{"formula": "trigonal Cs2Au5In8 intermetallic", "sg": "P-3m1", "xc": "r2SCAN", "theoretical bandgap [eV]": 0.00}
{"formula": "orthorhombic WVSiGe3", "sg": "Amm2", "xc": "PBEsol", "theoretical bandgap [eV]": 0.00}
{"formula": "orthorhombic Y3Au2In9 intermetallic", "sg": "Immm", "xc": "r2SCAN", "theoretical bandgap [eV]": 0.00}
{"formula": "hexagonal RbHgSb (rubidium mercury antimonide)", "sg": "P6_3/mmc", "xc": "HSE06", "theoretical bandgap [eV]": 0.00}